First-principles data

Calculations on SrGe2BrCl5 in Cm, #8 with PET-MAD-S 1.6 (machine-learned potential) (remark: doubtful: it includes the strain energy of another functional's geometry) yield a formation energy of -1.46 eV per atom.
Calculations on FeCoNi2Pt4 in I4/mmm, #139 with r2SCAN yield a formation energy of -0.22 eV per atom.